Cu2MgSiTe3S in Cm by r2SCAN+rVV10 -> vibrational entropy (50 K) 43.2 J/(mol K), vibrational entropy (100 K) 109.6 J/(mol K), vibrational entropy (200 K) 213.6 J/(mol K), vibrational entropy (298 K) 284.8 J/(mol K), vibrational entropy (600 K) 418.4 J/(mol K), vibrational entropy (1000 K) 519.2 J/(mol K)
SrMg2WN4 in Pmn21 by r²SCAN -> vibrational entropy (50 K) 11.2 J/(mol K), vibrational entropy (100 K) 38.4 J/(mol K), vibrational entropy (200 K) 99.2 J/(mol K), vibrational entropy (298 K) 152.8 J/(mol K), vibrational entropy (600 K) 269.6 J/(mol K), vibrational entropy (1000 K) 366.4 J/(mol K)
antiperovskite tetramanganese nitride (Mn4N) in Pm-3m by r²SCAN -> vibrational entropy (50 K) 7.0 J/(mol K), vibrational entropy (100 K) 34.0 J/(mol K), vibrational entropy (200 K) 87.5 J/(mol K), vibrational entropy (298 K) 128.0 J/(mol K), vibrational entropy (600 K) 207.5 J/(mol K), vibrational entropy (1000 K) 269.5 J/(mol K)
KZn4SbO7 in P63mc by r²SCAN -> vibrational entropy (50 K) 22 J/(mol K), vibrational entropy (100 K) 83 J/(mol K), vibrational entropy (200 K) 200 J/(mol K), vibrational entropy (298 K) 294 J/(mol K), vibrational entropy (600 K) 491 J/(mol K), vibrational entropy (1000 K) 650 J/(mol K)
SrCl2·2H2O in C2/c by r2SCAN+rVV10 -> vibrational entropy (50 K) 18.9 J/(mol K), vibrational entropy (100 K) 58.5 J/(mol K), vibrational entropy (200 K) 128.7 J/(mol K), vibrational entropy (298 K) 180.9 J/(mol K), vibrational entropy (600 K) 290.7 J/(mol K), vibrational entropy (1000 K) 382.5 J/(mol K); vs measured: standard entropy 218 J/(mol K) for SrCl2(H2O)2
BeGaAlSe4 in I-4 by r²SCAN -> vibrational entropy (50 K) 22.4 J/(mol K), vibrational entropy (100 K) 69.3 J/(mol K), vibrational entropy (200 K) 149.8 J/(mol K), vibrational entropy (298 K) 207.9 J/(mol K), vibrational entropy (600 K) 322.0 J/(mol K), vibrational entropy (1000 K) 409.5 J/(mol K)
Co2FeAl in Fm-3m by r²SCAN -> vibrational entropy (50 K) 2.4 J/(mol K), vibrational entropy (100 K) 17.2 J/(mol K), vibrational entropy (200 K) 57.2 J/(mol K), vibrational entropy (298 K) 90.0 J/(mol K), vibrational entropy (600 K) 154.8 J/(mol K), vibrational entropy (1000 K) 204.8 J/(mol K)
Sr2ZnGe2O7 melilite by r²SCAN -> vibrational entropy (50 K) 26 J/(mol K), vibrational entropy (100 K) 84 J/(mol K), vibrational entropy (200 K) 192 J/(mol K), vibrational entropy (298 K) 276 J/(mol K), vibrational entropy (600 K) 456 J/(mol K), vibrational entropy (1000 K) 601 J/(mol K)